compound & method & remark & result \\
\hline
In2Se3-oct/SnSb$_2$Te$_4$ van der Waals heterostructure & r2SCAN+rVV10 with HSE06 band edges & unreliable, as it has next to no gap & conduction band offset of In$_2$Se$_3$-oct with respect to SnSb$_2$Te$_4$ -0.774 eV \\
HfSSe on HfNBr & r2SCAN+rVV10 with HSE06 band edges & - & conduction band offset of HfSSe with respect to HfNBr -0.777 eV \\